Calculated properties

- orthorhombic Ba2InSbSe5 in Cmc21, Tm_{Sb} center, growth conditions giving the lowest defect formation energy: r²SCAN+rVV10 with HSE06 band edges (remark: By its imaginary polar vibration the perfect crystal would distort at 0 K, and these numbers are for the undistorted form) ΔH_f (E_F = E_VBM + E_g/2) -0.04 eV
- orthorhombic Ba3CaSi2 in Ibam, P_{Si} center, growth conditions giving the lowest defect formation energy: r²SCAN with HSE06 band edges (remark: further charges may be stable) ΔH_f (E_F = E_VBM + E_g/2) -0.01 eV
- rutile SnO2 in P42/mnm, interstitial Li, in the growth that favours it most: r²SCAN with HSE06 band edges ΔH_f (E_F = E_VBM + E_g/2) -0.95 eV
- 2H β-CuSCN, P_{S} center, atomic chemical potentials pinned by the products of host decomposition: r²SCAN with HSE06 band edges ΔH_f (E_F = E_VBM + E_g/2) 1.05 eV